Electrons in the conduction band of RbZnBe3F9 [No. 188] was studied in HSE06 + spin-orbit coupling, where its Seebeck coefficient at 300 K (doping 1e+18 per cm³) equals -430 μV/K, its Seebeck coefficient at 300 K (doping 1e+19 per cm³) equals -236 μV/K and its Seebeck coefficient at 300 K (doping 1e+20 per cm³) equals -78 μV/K.

Ca2Co5Ge4 [No. 69] was studied in r²SCAN, where its mean Bader basin volume (Ca) equals 13.6 Å³, its mean Bader basin volume (Co) equals 15.3 Å³ and its mean Bader basin volume (Ge) equals 18.1 Å³.

ScCu2Zn2 [No. 139] was studied in r²SCAN, where its reflectance (450 nm) equals 46 %, its reflectance (550 nm) equals 56 %, its reflectance (633 nm) equals 71 % and its reflectance (650 nm) equals 73 %.

Within r²SCAN, strontium indate [No. 62] is found to have a highest phonon frequency of 607 cm-1, a highest longitudinal phonon frequency at gamma of 607 cm-1, a mean phonon frequency of 297 cm-1, a Debye temperature of the mean phonon frequency of 570 K, a widest phonon gap of 21 cm-1 and a zero point energy of 55.3 meV/atom.

Na2In2GeSe6 [No. 9] was studied in GGA-PBE, where its lattice constant a equals 12.856 Å, its lattice constant b equals 8.407 Å, its lattice constant c equals 13.097 Å and its cell angle β equals 108.52 degrees.

Within r2SCAN+rVV10, RbLaSiSe4 [No. 4] is found to have an electron density of states mass of 2.2 m_e, an effective density of conduction states at 300 K of 8.4e+19 per cm³, a distance to the next conduction band of 0.28 eV, a hole mass of 0.73 m_e, a hole density of states mass of 2.0 m_e and an effective density of valence states at 300 K of 7.2e+19 per cm³.

Within r²SCAN, iridium tetrafluoride [No. 43] is found to have a shear modulus of 18.6 GPa, a Young's modulus of 48.6 GPa, a Poisson ratio of 0.31, a density of 6.96 g/cm³, a hydrostatic bulk modulus of 33.4 GPa and a universal anisotropy index of 2.3.

Within r²SCAN, AlNb3(PO4)6 [No. 146] is found to have an energy of formation of -2.66 eV per atom.

Within r2SCAN+rVV10, the cubic AgCl(110)/cubic Dy2O3(110) interface is found to have a work of separation of 1.33 J/m², a shortest distance across of 2.18 Å and an interface dipole of 2.61 eV.

Within HSE06 with spin-orbit coupling, Ag2CuSbS4 [No. 82] is found to have an excess of the least direct gap over the band gap by HSE06 with spin-orbit coupling of 0.00 eV and a narrowing of HSE06's band gap by spin-orbit coupling of 0.01 eV.

N vacancy in SrMg3SiN4 [I41/a] (site 16f at 0.05 0.08 0.2) was studied in r2SCAN with HSE06 band edges (remark: further charges may be stable), where its transition level above valence band (+3/+2) equals 0.49 eV, its transition level below conduction band (+3/+2) equals 3.27 eV, its transition level above valence band (+2/+1) equals 1.07 eV, its transition level below conduction band (+2/+1) equals 2.70 eV, its transition level above valence band (+1/0) equals 3.41 eV and its transition level below conduction band (+1/0) equals 0.35 eV.

Within r²SCAN, Co2Ni9Pd [No. 123] is found to have an energy of formation of 0.02 eV per atom.

Within r2SCAN+rVV10, Sr2Ge2Bi [No. 65] is found to have a quadrupole coupling size (Ge) of 52.6 MHz, a highest NQR line (Ge) of 8.77 MHz, a field gradient Vzz (Bi) of 104 ×10²¹ V/m², a field gradient's asymmetry (Bi) of 0.01, a quadrupole coupling size (Bi) of 1058 MHz and a highest NQR line (Bi) of 176 MHz.

Within GGA-PBEsol, Nb3CrMo4 [No. 123] is found to have a bulk modulus of 239 GPa.

R3m InGaZnO4(11-20) on P63/mmc Li3As(0001) was studied in r2SCAN+rVV10 with HSE06 band edges, where its valence offset (film less substrate) equals -2.47 eV and its conduction offset (film less substrate) equals -0.56 eV.

Nb7Te12 [No. 12] was studied in r2SCAN+rVV10 (remark: metallic, and in good metals electrons carry most of the heat), where its bulk over shear modulus equals 1.71, its longitudinal sound speed equals 3.43 km/s, its transverse sound speed equals 1.97 km/s, its mean sound speed equals 2.18 km/s, its Debye temperature equals 219 K and its minimum lattice thermal conductivity equals 0.46 W/(m K).